orthorhombic LaAl2Sn2 (Fmmm) by WC => cell volume V 489.9 Å³, number of formula units Z 4
HgCo15(CO3)16 (R-3) by r2SCAN+U => cell volume V (hexagonal axes, 240 atoms) 2292 Å³
AlB2-type hafnium diboride by PET-MAD-S 1.6 (machine-learned potential) => cell volume V 29.32 Å³, number of formula units Z 1
Cd2InSbO6 (R3) by DFT-PBEsol => cell volume V (hexagonal axes) 378.1 Å³, number of atoms in the cell 30, volume per atom 12.60 Å³